Computed values

triclinic CaSi2O5, boron incorporated on the silicon sublattice (BSi) (site 2 of 5), 1 out of 8 | HISS | computed gap between filled and empty levels: 4.192 eV | net spin moment of the cell: 1 μB | largest spin moment on one atom: 0.710 μB
interface between Bi(0001) and Zr-ended orthorhombic perovskite-type CaZrO3(010) | r2SCAN+rVV10 with HSE06 band edges | electron barrier: 2.93 eV
BeSe (beryllium selenide) (P63/mmc), (21-30) surface plane | DFT-r2SCAN (remark: perhaps lowered by a distortion) | surface energy: 0.16 J/m²
Sr3PdAg2 (Pnma) | DFT-r2SCAN | field gradient Vzz (Pd): 6.33 ×10²¹ V/m² | field gradient's asymmetry (Pd): 0.40 | quadrupole coupling size (Pd): 101 MHz | highest NQR line (Pd): 29.4 MHz